Simulation summary

Calculations on Ag2HfF6 in P-62m, No. 189 with r²SCAN (remark: signs depend on the cell's orientation) yield a piezoelectric stress coefficient (e11) of 0.31 C/m².